Crystal; Space group; Case; Functional; Formation energy with Fermi level at valence band top (charge +2) [eV]; Formation energy with Fermi level at valence band top (charge +1) [eV]; Formation energy with Fermi level at valence band top (charge 0) [eV]
ordered Ga0.75Al0.25P; I-42m; gallium interstitial, in the growth that favours it most; r2SCAN with HSE06 band edges; 1.58; 2.14; 4.38